Simulation summary

With HSE06, we obtain for Ba3Ga2Pd3SiZn3 in #8 a unit cell volume (24 atoms) of 591.7 Å³.
With r2SCAN, we obtain for Cu2O4ScY in #164 a unit cell volume of 112.3 Å³, a number of formula units Z of 1 and a volume per atom of 14.04 Å³.
With PBEsol, we obtain for AsCdF6Rb in #149 a unit cell volume (9 atoms) of 171.4 Å³.
With r2SCAN+U, we obtain for CrF6Rb3 in #225 a conventional cell volume (40 atoms) of 737.6 Å³ and a volume per atom of 18.44 Å³.
Calculations on PtS8SnTi2 in #10 with GFN1-xTB (tight binding) (remark: doubtful: it relaxed to a cell whose proportions differ from the given one's by over 8%) yield a volume of the unit cell of 199.1 Å³ and a number of formula units Z of 1.
Calculations on Ge2InSb in #122 with HSE06 yield a unit cell volume of 466.4 Å³ and a number of formula units Z of 4.
With rSCAN, we obtain for Ir3Ru in Pm-3m a cell volume of 56.03 Å³ and a number of atoms in the cell of 4.
With r2SCAN, we obtain for K3OBr in Pm-3m a cell volume of 139.9 Å³, a number of atoms in the cell of 5 and a volume per atom of 27.99 Å³.
Calculations on magnesium hydroxychloride in #186 with HSE06+D3 yield a unit cell volume (8 atoms) of 98.24 Å³.
Calculations on wolframite nickel tungstate with r2SCAN yield a unit-cell volume of 127.8 Å³, a number of formula units Z of 2 and a volume per atom of 10.65 Å³.
Calculations on CmPS3 in P21/c with r2SCAN+rVV10 yield a conventional cell volume of 445.2 Å³, a number of atoms in the cell of 20 and a volume per atom of 22.26 Å³.
With PET-MAD-S 1.6 (machine-learned potential), we obtain for As3Ga2In4N3 in #8 a unit cell volume of 468.3 Å³ and a number of atoms in the cell of 24.
Calculations on Cu2Na5Ni3O10 in #12 with r2SCAN+U yield a conventional cell volume (Z = 2) of 414.8 Å³.
With r2SCAN+rVV10+SOC, we obtain for Cd3HfRh8 in P3m1 a unit cell volume of 190.6 Å³ and a number of formula units Z of 1.
Calculations on Ba4Ca4Cd3Zn in #8 with r2SCAN yield a cell volume of 1006 Å³ and a number of formula units Z of 2.
Calculations on AgAs2Rb5 in #166 with PBEsol+D3(BJ) yield a volume of the unit cell (hexagonal axes, 24 atoms) of 783.1 Å³.